Computed values

formula	space group	functional	remark	result
orthorhombic CsCuZrSe3	Cmcm	r²SCAN + spin-orbit coupling	The undoped crystal's own electrons and holes change the coefficient by 10 μV/K or more up to 10¹⁹ per cm³ at 600 K and up to 10¹⁹ at 900 K, and the second set's often at heavier doping and lower temperature too. Those values hang on the gap, and on giving electrons and holes the same relaxation time. r2SCAN usually makes a gap too narrow. HSE06 gives these bands a gap of 0.95 eV	undoped Seebeck coefficient (300 K) 149 μV/K; undoped Seebeck coefficient (600 K) 38 μV/K
monoclinic BiTeSe	C2/m	HSE06 + spin-orbit coupling	-	undoped Seebeck coefficient (300 K) 49 μV/K; undoped Seebeck coefficient (600 K) 36 μV/K; undoped Seebeck coefficient (900 K) 3 μV/K
monoclinic PdSiSe3	C2/m	r²SCAN + spin-orbit coupling	The undoped crystal's own electrons and holes change the coefficient by 10 μV/K or more up to 10¹⁸ per cm³ at 900 K, and the second set's often at heavier doping and lower temperature too. Those values hang on the gap, and on giving electrons and holes the same relaxation time. r2SCAN usually makes a gap too narrow	undoped Seebeck coefficient (best conducting, 600 K) -836 μV/K; undoped Seebeck coefficient (best conducting, 900 K) -578 μV/K; undoped Seebeck coefficient (second, 600 K) -662 μV/K; undoped Seebeck coefficient (second, 900 K) -478 μV/K
trigonal BiSiTe3	P-31m	r²SCAN + spin-orbit coupling	The undoped crystal's own electrons and holes change the coefficient by 10 μV/K or more up to 10¹⁹ per cm³ at 600 K and up to 10¹⁹ at 900 K, and the second set's often at heavier doping and lower temperature too. Those values, of which some even have their sign reversed, hang on the gap, and on giving electrons and holes the same relaxation time. r2SCAN usually makes a gap too narrow. HSE06 gives these bands a gap of 0.34 eV	undoped Seebeck coefficient (a, 300 K) -324 μV/K; undoped Seebeck coefficient (a, 600 K) -188 μV/K; undoped Seebeck coefficient (a, 900 K) -116 μV/K; undoped Seebeck coefficient (c, 300 K) 239 μV/K; undoped Seebeck coefficient (c, 600 K) 211 μV/K; undoped Seebeck coefficient (c, 900 K) 198 μV/K
Zr2RuPtSb2	I-42d	r²SCAN + spin-orbit coupling	The undoped crystal's own electrons and holes change the coefficient by 10 μV/K or more up to 10¹⁸ per cm³ at 900 K, and the second set's often at heavier doping and lower temperature too. Those values hang on the gap, and on giving electrons and holes the same relaxation time. HSE06 gives these bands a gap of 1.59 eV	undoped Seebeck coefficient (a, 900 K) 67 μV/K; undoped Seebeck coefficient (c, 600 K) 388 μV/K; undoped Seebeck coefficient (c, 900 K) 231 μV/K
AgMg2InSe4	Cm	r²SCAN + spin-orbit coupling	The undoped crystal's own electrons and holes change the coefficient by 10 μV/K or more up to 10¹⁸ per cm³ at 600 K and up to 10¹⁹ at 900 K, and the second set's often at heavier doping and lower temperature too. Those values, of which some even have their sign reversed, hang on the gap, and on giving electrons and holes the same relaxation time. r2SCAN usually makes a gap too narrow. HSE06 gives these bands a gap of 1.15 eV	undoped Seebeck coefficient (best conducting, 600 K) -126 μV/K; undoped Seebeck coefficient (best conducting, 900 K) -77 μV/K; undoped Seebeck coefficient (second, 600 K) -499 μV/K; undoped Seebeck coefficient (second, 900 K) -362 μV/K; undoped Seebeck coefficient (third, 600 K) -550 μV/K; undoped Seebeck coefficient (third, 900 K) -385 μV/K
monoclinic Cu(C4H4N2)(SCN)	P21	r²SCAN + spin-orbit coupling	-	undoped Seebeck coefficient (900 K) 805 μV/K
orthorhombic Ca3Ga5	Cmcm	r²SCAN + spin-orbit coupling	The undoped crystal's own electrons and holes change the coefficient by 10 μV/K or more up to 10²¹ per cm³ at 300 K, up to 10²¹ at 600 K and up to 10²¹ at 900 K, and the second set's often at heavier doping and lower temperature too. Those values hang on the overlap, and on giving electrons and holes the same relaxation time. r2SCAN can close a real gap. HSE06 gives these bands no gap	undoped Seebeck coefficient (300 K) 5 μV/K; undoped Seebeck coefficient (600 K) 12 μV/K; undoped Seebeck coefficient (900 K) 20 μV/K
orthorhombic zinc monoantimonide	Pbca	r²SCAN + spin-orbit coupling	The undoped crystal's own electrons and holes change the coefficient by 10 μV/K or more up to 10¹⁹ per cm³ at 600 K and up to 10¹⁹ at 900 K, and the second set's often at heavier doping and lower temperature too. Those values, of which some even have their sign reversed, hang on the gap, and on giving electrons and holes the same relaxation time. r2SCAN usually makes a gap too narrow. HSE06 gives these bands a gap of 0.57 eV	undoped Seebeck coefficient (c, 300 K) 39 μV/K; undoped Seebeck coefficient (c, 600 K) 24 μV/K; undoped Seebeck coefficient (c, 900 K) 23 μV/K
SrIn2N2	P63/mmc	r²SCAN + spin-orbit coupling	The undoped crystal's own electrons and holes change the coefficient by 10 μV/K or more up to 10¹⁹ per cm³ at 900 K, and the second set's often at heavier doping and lower temperature too. Those values hang on the gap, and on giving electrons and holes the same relaxation time. r2SCAN usually makes a gap too narrow. HSE06 gives these bands a gap of 1.12 eV	undoped Seebeck coefficient (a, 600 K) -482 μV/K; undoped Seebeck coefficient (a, 900 K) -334 μV/K; undoped Seebeck coefficient (c, 600 K) -111 μV/K
CdZn4Te4S	Imm2	r²SCAN + spin-orbit coupling	-	undoped Seebeck coefficient (a, 900 K) -230 μV/K; undoped Seebeck coefficient (b, 900 K) -747 μV/K; undoped Seebeck coefficient (c, 900 K) -526 μV/K
arsenopyrite-type FeAsSe	-	r²SCAN + spin-orbit coupling	The undoped crystal's own electrons and holes change the coefficient by 10 μV/K or more up to 10¹⁹ per cm³ at 600 K and up to 10²⁰ at 900 K, and the second set's often at heavier doping and lower temperature too. Those values, of which some even have their sign reversed, hang on the gap, and on giving electrons and holes the same relaxation time. r2SCAN usually makes a gap too narrow	undoped Seebeck coefficient (third, 300 K) -291 μV/K; undoped Seebeck coefficient (third, 600 K) -157 μV/K; undoped Seebeck coefficient (third, 900 K) -176 μV/K
orthorhombic ordered Mg0.25Cd0.75O	Cmmm	HSE06 + spin-orbit coupling	-	undoped Seebeck coefficient (a, 900 K) -417 μV/K; undoped Seebeck coefficient (b, 900 K) -313 μV/K; undoped Seebeck coefficient (c, 900 K) -403 μV/K
orthorhombic CaSnSeS	Pmm2	r²SCAN + spin-orbit coupling	The undoped crystal's own electrons and holes change the coefficient by 10 μV/K or more up to 10¹⁸ per cm³ at 300 K, up to 10¹⁹ at 600 K and up to 10¹⁹ at 900 K, and the second set's often at heavier doping and lower temperature too. Those values hang on the gap, and on giving electrons and holes the same relaxation time. r2SCAN usually makes a gap too narrow. HSE06 gives these bands a gap of 0.13 eV	undoped Seebeck coefficient (300 K) 19 μV/K; undoped Seebeck coefficient (600 K) 38 μV/K; undoped Seebeck coefficient (900 K) 36 μV/K
monoclinic Cu2SiSe3	Cc	r²SCAN + spin-orbit coupling	The undoped crystal's own electrons and holes change the coefficient by 10 μV/K or more up to 10¹⁸ per cm³ at 600 K and up to 10¹⁹ at 900 K, and the second set's often at heavier doping and lower temperature too. Those values, of which some even have their sign reversed, hang on the gap, and on giving electrons and holes the same relaxation time. r2SCAN usually makes a gap too narrow. HSE06 gives these bands a gap of 1.37 eV	undoped Seebeck coefficient (600 K) -350 μV/K; undoped Seebeck coefficient (900 K) -227 μV/K
Bi4SeS5	C2/m	HSE06 + spin-orbit coupling	-	undoped Seebeck coefficient (300 K) -537 μV/K; undoped Seebeck coefficient (600 K) -306 μV/K; undoped Seebeck coefficient (900 K) -226 μV/K
Al2Te5	I4/m	r²SCAN + spin-orbit coupling	The undoped crystal's own electrons and holes change the coefficient by 10 μV/K or more up to 10¹⁸ per cm³ at 900 K, and the second set's often at heavier doping and lower temperature too. Those values hang on the gap, and on giving electrons and holes the same relaxation time. r2SCAN usually makes a gap too narrow. HSE06 gives these bands a gap of 1.58 eV	undoped Seebeck coefficient (900 K) -24 μV/K
stannite copper zinc tin sulfide	-	r²SCAN + spin-orbit coupling	The undoped crystal's own electrons and holes change the coefficient by 10 μV/K or more up to 10¹⁹ per cm³ at 600 K and up to 10²⁰ at 900 K, and the second set's often at heavier doping and lower temperature too. Those values, of which some even have their sign reversed, hang on the gap, and on giving electrons and holes the same relaxation time. r2SCAN usually makes a gap too narrow. HSE06 gives these bands a gap of 1.16 eV	undoped Seebeck coefficient (300 K) -388 μV/K; undoped Seebeck coefficient (600 K) -176 μV/K; undoped Seebeck coefficient (900 K) -114 μV/K
monoclinic Cu2ZnSiTe2S2	C2	HSE06 + spin-orbit coupling	-	undoped Seebeck coefficient (best conducting, 900 K) -501 μV/K; undoped Seebeck coefficient (second, 900 K) -547 μV/K; undoped Seebeck coefficient (third, 900 K) -502 μV/K
rhombohedral PdPt3Se8	R-3m	HSE06 + spin-orbit coupling	-	undoped Seebeck coefficient (300 K) -90 μV/K; undoped Seebeck coefficient (600 K) -71 μV/K; undoped Seebeck coefficient (900 K) -60 μV/K
tetragonal SrB2C2	I4/mcm	r²SCAN + spin-orbit coupling	The undoped crystal's own electrons and holes change the coefficient by 10 μV/K or more up to 10¹⁸ per cm³ at 600 K and up to 10¹⁹ at 900 K, and the second set's often at heavier doping and lower temperature too. Those values hang on the gap, and on giving electrons and holes the same relaxation time. r2SCAN usually makes a gap too narrow. HSE06 gives these bands a gap of 0.85 eV	undoped Seebeck coefficient (300 K) 240 μV/K; undoped Seebeck coefficient (600 K) 105 μV/K; undoped Seebeck coefficient (900 K) 47 μV/K
monoclinic AgGaP2S6	C2	r²SCAN + spin-orbit coupling	-	undoped Seebeck coefficient (best conducting, 900 K) -392 μV/K; undoped Seebeck coefficient (second, 900 K) -142 μV/K; undoped Seebeck coefficient (third, 900 K) -558 μV/K
tetragonal Ta2Rh2GaSb	I-42d	r²SCAN + spin-orbit coupling	The undoped crystal's own electrons and holes change the coefficient by 10 μV/K or more up to 10¹⁹ per cm³ at 900 K, and the second set's often at heavier doping and lower temperature too. Those values, of which some even have their sign reversed, hang on the gap, and on giving electrons and holes the same relaxation time. HSE06 gives these bands a gap of 1.27 eV	undoped Seebeck coefficient (600 K) -458 μV/K; undoped Seebeck coefficient (900 K) -380 μV/K
Ge5SeS4	C2/m	HSE06 + spin-orbit coupling	-	undoped Seebeck coefficient (300 K) 137 μV/K; undoped Seebeck coefficient (600 K) 89 μV/K; undoped Seebeck coefficient (900 K) 68 μV/K